{"compound": "indium aluminum phosphide In2AlP3", "space_group": "I-4m2", "method": "r2SCAN+rVV10", "unit cell volume [Å³]": 283.8, "number of atoms in the cell": 12}
{"compound": "Rb2LiFeF6", "space_group": "Fm-3m", "method": "DFT (r2SCAN)", "unit cell volume [Å³]": 550.4, "number of formula units Z": 4, "volume per atom [Å³]": 13.76}
{"compound": "YSc2N3", "space_group": "P4/nmm", "method": "DFT-PBEsol", "unit cell volume [Å³]": 147.8, "number of formula units Z": 2}
{"compound": "wurtzite CdTe", "space_group": "P63mc", "method": "revPBE", "unit cell volume (4 atoms) [Å³]": 148.5, "volume per atom [Å³]": 37.12}
{"compound": "magnesium zinc hafnium oxide MgZnHf2O6", "space_group": "R3", "method": "DFT (r2SCAN)", "unit cell volume (hexagonal axes) [Å³]": 342.6, "number of formula units Z": 3}
{"compound": "CrC", "space_group": "Fm-3m", "method": "r2SCAN+rVV10", "unit cell volume (Z = 4) [Å³]": 70.34}
{"compound": "C12H32N2Se9", "space_group": "C2", "method": "r2SCAN+D3(BJ)", "unit cell volume (Z = 2) [Å³]": 1393}
{"compound": "vanadium telluride V3Te", "space_group": "Pm-3n", "method": "DFT (r2SCAN)", "unit cell volume [Å³]": 116.4, "number of formula units Z": 2}
{"compound": "In2AlSe2O2", "space_group": "C2/m", "method": "DFT-PBEsol", "unit cell volume (14 atoms) [Å³]": 237.9}
{"compound": "GaIn3TeSe3", "space_group": "Cm", "method": "SevenNet-0+D3(BJ) (machine-learned potential)", "unit cell volume [Å³]": 474.7, "number of formula units Z": 2}
{"compound": "chalcopyrite AlAgS2", "method": "DFT-PBE", "unit cell volume [Å³]": 346.0, "number of atoms in the cell": 16, "volume per atom [Å³]": 21.62}
{"compound": "intermetallic PtAu4", "space_group": "I4/m", "method": "DFT-PBEsol", "unit cell volume (10 atoms) [Å³]": 165.6}